Computed values

r2SCAN+rVV10 gives hexagonal H$_{2}$NbSe$_{4}$Ta [#187] a unit cell volume (8 atoms) of 135.8 Å³ and a volume per atom of 16.98 Å³.
r2SCAN+U+rVV10 predicts that KNiCoCl$_{6}$ [P312] has a volume of the conventional unit cell (Z = 1) of 218.4 Å³.